Calculated properties

compound; symmetry; method; remark; result
Bi3Ni3Ti2; P-31m; r2SCAN+rVV10; -; "cell volume 308.3 Å³; number of formula units Z 2"
AuLa; R-3m; PET-OMat-S (machine-learned potential); doubtful: it relaxed to a cell whose proportions differ from the given one's by over 8%; "cell volume (hexagonal axes, 6 atoms) 182.2 Å³; volume per atom 30.37 Å³"
PbGeO2; P4/nmm; rev-vdW-DF2; -; "cell volume 141.0 Å³; number of atoms in the cell 8; volume per atom 17.62 Å³"
RhZnF6; R-3; SevenNet-l3i5 (machine-learned potential); -; cell volume (hexagonal axes, 24 atoms) 310.0 Å³
AlTiSc2O6; Fm-3m; DFT-PBEsol; -; "cell volume 407.4 Å³; number of atoms in the cell 40"
ZnSe; Cmc21; PBE0; -; "cell volume 184.9 Å³; number of atoms in the cell 8; volume per atom 23.11 Å³"
InGa2AlO6; R3; DFT-PBEsol; -; cell volume (hexagonal axes, 30 atoms) 301.7 Å³
V3ZrN4; Cmmm; MACE-MPA-0 (machine-learned potential); -; cell volume (Z = 2) 152.2 Å³
Tl4PbTe3; I4/mcm; r2SCAN+rVV10; -; "cell volume (32 atoms) 1034 Å³; volume per atom 32.30 Å³"
La; Im-3m; DFT (LDA); -; cell volume (2 atoms) 70.26 Å³
AlAuCaSr; Amm2; DFT (LDA); -; "cell volume 217.3 Å³; number of formula units Z 2"
Zn2CuMg3Y3; P-62m; DFT (r2SCAN); -; "cell volume (9 atoms) 200.0 Å³; volume per atom 22.22 Å³"